1. Ga3Ir4MgSr2 in No. 115: r2SCAN average Sr Bader charge 1.40 e, average Mg Bader charge 1.54 e, average Ir Bader charge -1.39 e, average Ga Bader charge 0.41 e
2. RbAg2BiCl6 in R3: r2SCAN+rVV10 average Rb Bader charge 0.88 e, average Ag Bader charge 0.62 e, average Bi Bader charge 1.75 e, average Cl Bader charge -0.64 e
3. C17H12BrCl4NO2 in No. 4: r2SCAN+rVV10 average C Bader charge 0.21 e, average H Bader charge 0.08 e, average O Bader charge -1.19 e, average N Bader charge -1.30 e, average Br Bader charge -0.04 e, average Cl Bader charge -0.19 e
4. Ga2PdLi in No. 225: r2SCAN average Li Bader charge 0.85 e, average Pd Bader charge -1.03 e, average Ga Bader charge 0.09 e
5. Ag5SiTe6 in No. 12: r2SCAN+rVV10 average Ag Bader charge 0.18 e, average Si Bader charge 0.64 e, average Te Bader charge -0.26 e
6. Pt12FeV3 in No. 123: r2SCAN average V Bader charge 1.41 e, average Fe Bader charge 1.04 e, average Pt Bader charge -0.44 e
7. Bi6AuAg in No. 148: r2SCAN+rVV10 average Ag Bader charge -0.26 e, average Au Bader charge -0.70 e, average Bi Bader charge 0.16 e
8. KTl2SnBr6 in P21/c: r2SCAN+rVV10 average K Bader charge 0.84 e, average Tl Bader charge 0.70 e, average Sn Bader charge 1.46 e, average Br Bader charge -0.62 e
9. ordered Ba0.5Sr0.5NiO3 in No. 187: r2SCAN+U average Ba Bader charge 1.63 e, average Sr Bader charge 1.69 e, average Ni Bader charge 1.48 e, average O Bader charge -1.05 e
10. Mn2YBaS5 in No. 123: r2SCAN average Ba Bader charge 1.56 e, average Y Bader charge 2.07 e, average Mn Bader charge 1.26 e, average S Bader charge -1.23 e
11. TiCrBr6 in No. 15: r2SCAN+U+rVV10 average Cr Bader charge 1.49 e, average Ti Bader charge 1.80 e, average Br Bader charge -0.55 e
12. HoAu2In in Fm-3m: r2SCAN average Ho Bader charge 1.70 e, average Au Bader charge -1.07 e, average In Bader charge 0.44 e
13. Ga3NbTi4 in No. 140: r2SCAN average Ti Bader charge 1.08 e, average Nb Bader charge 0.14 e, average Ga Bader charge -1.48 e
14. InPdTi2 in No. 123: r2SCAN average Ti Bader charge 1.05 e, average Pd Bader charge -1.50 e, average In Bader charge -0.60 e
15. Cs3IBr2 in P-3m1: r2SCAN+rVV10 average Cs Bader charge 0.83 e, average I Bader charge -0.81 e, average Br Bader charge -0.84 e
16. V4O5(PO4)2 in P1: r2SCAN+U average V Bader charge 2.22 e, average P Bader charge 3.89 e, average O Bader charge -1.28 e
17. Ti2CsBr9 in No. 13: r2SCAN+rVV10 average Cs Bader charge 0.87 e, average Ti Bader charge 1.92 e, average Br Bader charge -0.52 e
18. BaLi2Cs2I6 in No. 12: r2SCAN+rVV10 average Cs Bader charge 0.85 e, average Li Bader charge 0.89 e, average Ba Bader charge 1.51 e, average I Bader charge -0.83 e
19. Pd2Cr2C in No. 166: r2SCAN average Cr Bader charge 1.10 e, average Pd Bader charge -0.34 e, average C Bader charge -1.52 e
20. Sn2CuPdLa in No. 11: r2SCAN average La Bader charge 1.57 e, average Pd Bader charge -1.04 e, average Cu Bader charge -0.39 e, average Sn Bader charge -0.07 e
21. Cs2PoO3 in No. 147: r2SCAN+rVV10 average Cs Bader charge 0.85 e, average Po Bader charge 1.98 e, average O Bader charge -1.23 e
22. EuSr2TeO6 in No. 14: r2SCAN average Sr Bader charge 1.62 e, average Eu Bader charge 1.68 e, average Te Bader charge 3.25 e, average O Bader charge -1.36 e
23. PdAu2Bi2 in C2/m: r2SCAN average Pd Bader charge -0.29 e, average Au Bader charge -0.45 e, average Bi Bader charge 0.59 e
24. Tl3K2Cl5 in No. 12: r2SCAN+rVV10 average K Bader charge 0.86 e, average Tl Bader charge 0.70 e, average Cl Bader charge -0.77 e